First-principles data

At the HSE06 level, the (110) surface of Rh2Pt3 (I4/mmm) (3.9 Å film) (remark: doubtful) shows a DOS near E_F (about ±0.2 eV) of 0.866 states/eV per atom.
According to r2SCAN, tungsten ditelluride (P6̄m2) has a Kurtz–Perry effective second-harmonic generation coefficient d_KP of 4.83 pm/V, a largest nonlinear optical coefficient d with fundamental and second harmonic polarised in the same direction of 7.00 pm/V and a nonlinear optical Miller delta δ_M of 0.002 pm/V.